Computed values

Q: What does PBE0 give for C on O's site next to La on Hf's site in monoclinic HfO2 in P21/c?
A: The complex binding energy for C_O•••• + La_Hf′ → (C_O–La_Hf)••• (energy released on pairing) is 1.77 eV, the complex binding energy for C_O••• + La_Hf′ → (C_O–La_Hf)•• (energy released on pairing) is 1.35 eV, the complex binding energy for C_O• + La_Hf′ → (C_O–La_Hf)× (energy released on pairing) is 0.95 eV, the complex binding energy for C_O× + La_Hf′ → (C_O–La_Hf)′ (energy released on pairing) is 0.82 eV, the complex binding energy for C_O′ + La_Hf′ → (C_O–La_Hf)′′ (energy released on pairing) is -0.01 eV and the complex binding energy for C_O′′ + La_Hf′ → (C_O–La_Hf)′′′ (energy released on pairing) is -0.92 eV.

Task: estimate the HSE06 result for a substitutional Zn impurity at the Al site next to a vacancy on the O sublattice in corundum (Al₂O₃).
Answer: complex binding energy for Zn_Al× + V_O•• → (Zn_Al–V_O)•• (energy released on pairing) 0.80 eV, complex binding energy for Zn_Al′ + V_O•• → (Zn_Al–V_O)• (energy released on pairing) 1.57 eV, complex binding energy for Zn_Al′ + V_O• → (Zn_Al–V_O)× (energy released on pairing) 1.24 eV and complex binding energy for Zn_Al′ + V_O× → (Zn_Al–V_O)′ (energy released on pairing) 1.32 eV

Task: estimate the PBE0 result for a substitutional Mg impurity at the Al site next to an interstitial H atom in AlN.
Answer: complex binding energy for Mg_Al× + Hᵢ• → (Mg_Al–Hᵢ)• (energy released on pairing) 0.58 eV, complex binding energy for Mg_Al′ + Hᵢ• → (Mg_Al–Hᵢ)× (energy released on pairing) 1.14 eV and complex binding energy for Mg_Al′ + Hᵢ′ → (Mg_Al–Hᵢ)′′ (energy released on pairing) -0.41 eV

Task: estimate the r2SCAN result for a substitutional C impurity at the N site next to a substitutional C impurity at the N site in β-Si₃N₄.
Answer: complex binding energy for C_N× + C_N× → (C_N–C_N)× (energy released on pairing) 1.83 eV and complex binding energy for C_N′ + C_N′ → (C_N–C_N)′′ (energy released on pairing) -0.51 eV

Task: estimate the r2SCAN result for a substitutional Be impurity at the Ga site next to a substitutional N impurity at the O site in β-Ga₂O₃ in C2/m (remark: Be_Ga–N_O(+4) has rearranged away from the named sites; Be_Ga–N_O(+4) may not be converged; the host may rearrange around Be_Ga–N_O(+4)).
Answer: complex binding energy for Be_Ga× + N_O•••• → (Be_Ga–N_O)•••• (energy released on pairing) 2.20 eV